Formula & Space group & System & Functional & Remark & Work function [eV] \\
\hline
(111) orthorhombic CoNbPtRu surface & Pmmm & outermost layer CoNbPtRu, subsurface CoNbPtRu & r2SCAN meta-GGA & - & 4.87 \\
(01-12) rhombohedral As$_{2}$Cu$_{4}$K surface & R-3m & outermost layer half a layer of K, subsurface Cu & r2SCAN meta-GGA & - & 3.08 \\
(010) orthorhombic Ac$_{2}$BaGeSe$_{2}$ surface & Pmmn & - & r2SCAN+rVV10 & - & 3.02 \\
BaMgIn3 & - & (100) film, about 7 Å thick, with Ga for the outermost In & optPBE-vdW & - & 3.39 \\
(010) orthorhombic Al$_{3}$CuGe$_{2}$Sc$_{2}$Y surface & Amm2 & 17.7 Å film & r2SCAN meta-GGA & - & 3.39 \\
TaCuSi & Pnma & (112) surface & r2SCAN meta-GGA & - & 4.72 \\
(11-22) hexagonal Ga$_{3}$Y$_{5}$ surface & P6$_{3}$/mcm & - & r2SCAN meta-GGA & - & 3.32 \\
BaSn3 & P63/mmc & (0001) surface, 10.8 Å film & r2SCAN meta-GGA & doubtful & 3.78 \\